Task: estimate the r2SCAN+U result for tetragonal Tl4PuO5 (I4/m, tetragonal).
Answer: volume per atom 19.2 Å^3/atom

Q: What does r²SCAN give for Pd6SbTe2 (I4mm) (at 10 GPa)?
A: The volume per atom is 17.7 Å^3/atom.

Task: estimate the r²SCAN result for orthorhombic Ca2Pt5Si3 (Ibam, orthorhombic).
Answer: volume per atom 17.8 Å^3/atom

Task: estimate the r²SCAN result for monoclinic Zr6GeAs3P2 (C2/m, monoclinic).
Answer: volume per atom 19.8 Å^3/atom